Simulation summary

DFT-r2SCAN gives Sr2Pt7O18 in P-1 a magnetic moment per formula unit of 4.00 μB.
DFT-r2SCAN predicts that Mg3LuCaLiN4 in P2_1/m, no. 11 has a magnetic moment per formula unit of 0.00 μB.
DFT-r2SCAN gives Mn2Fe4Al5Sn in Imm2 (remark: another spin order may be lower) a magnetic moment per formula unit of 13.54 μB.
r²SCAN+rVV10 predicts that In13N3 in P3m1, no. 156 has a magnetic moment per formula unit of 0.00 μB.
r²SCAN+D4 predicts that Li6NBr3 in Fm-3m, no. 225 has a magnetic moment per formula unit of 0.00 μB.
DFT-PBE gives CrSi2 in P6_422, no. 181 a magnetic moment per formula unit of 0.00 μB.
DFT-r2SCAN predicts that Al2ThLa in Pmmn, no. 59 has a magnetic moment per formula unit of 0.25 μB.
DFT-HSE06 gives ZnThTeO6 in P312 a magnetic moment per formula unit of 0.00 μB.
DFT-PBEsol predicts that MnSn2TaO8 in Immm (remark: another spin order may be lower) has a magnetic moment per formula unit of 4.00 μB.
DFT (LDA) gives Ba2CuSi2O7 in P-421m a magnetic moment per formula unit of 0.17 μB.
DFT-r2SCAN gives Hf3Na2N4 in R-3m, no. 166 a magnetic moment per formula unit of 0.00 μB.
DFT (LDA) predicts that AlMnWMo in F-43m, no. 216 has a magnetic moment per formula unit of 0.00 μB.
DFT-PBE predicts that WRb2O4 in P-3m1, no. 164 has a magnetic moment per formula unit of 0.00 μB.
r²SCANh predicts that Be16Si15CAs32 in I-4 has a magnetic moment per formula unit of 0.00 μB.
r²SCAN+rVV10 predicts that Al3PS3 in Pc, no. 7 has a magnetic moment per formula unit of 0.00 μB.
DFT-r2SCAN predicts that KPF6Kr2 in Fm-3m, no. 225 has a magnetic moment per formula unit of 0.00 μB.
optB86b-vdW predicts that ilmenite-type MgGeO3 in R-3 has a magnetic moment per formula unit of 0.00 μB.
DFT-r2SCAN gives B2CSe in I-42d, no. 122 a magnetic moment per formula unit of 0.00 μB.
DFT-r2SCAN predicts that Ni9FeSi2 in P4/mmm, no. 123 has a magnetic moment per formula unit of 6.29 μB.
DFT-PBE gives Al4AuNdGe2 in R-3m, no. 166 (remark: another spin order may be lower) a magnetic moment per formula unit of 3.50 μB.
DFT (LDA) predicts that Ru3CoGeSi3 in Pm, no. 6 has a magnetic moment per formula unit of 0.18 μB.
DFT-PBEsol gives Ru3MnHf2 in R-3m, no. 166 (remark: another spin order may be lower) a magnetic moment per formula unit of 1.88 μB.
TM gives DyH2 in Fm-3m (remark: other calculations of this phase find no net moment) a magnetic moment per formula unit of 4.79 μB.
DFT-r2SCAN gives AlAuSi2 in P2_1/m, no. 11 a magnetic moment per formula unit of 0.00 μB.
r²SCAN+U predicts that Cr2PbBaO5 in P2_1, no. 4 has a magnetic moment per formula unit of 0.00 μB.
DFT-PBE gives InAu2AgI6 in I-4, no. 82 a magnetic moment per formula unit of 0.00 μB.
DFT-PBE gives B2 ZnGd a magnetic moment per formula unit of 7.5 μB.
r²SCAN+rVV10 predicts that MnF2 in Pbcn, no. 60 has a magnetic moment per formula unit of 0.00 μB.
DFT-r2SCAN gives Ba3Pt2O7 in Cc a magnetic moment per formula unit of 1.00 μB.
DFT-r2SCAN gives Cr2Se3 in P-31c, no. 163 a magnetic moment per formula unit of 6.0 μB.
DFT-r2SCAN predicts that NpIrP in I41md has a magnetic moment per formula unit of 0.00 μB.
DFT-r2SCAN predicts that ZnPuF6·3H2O in C2/c, no. 15 has a magnetic moment per formula unit of 4.00 μB.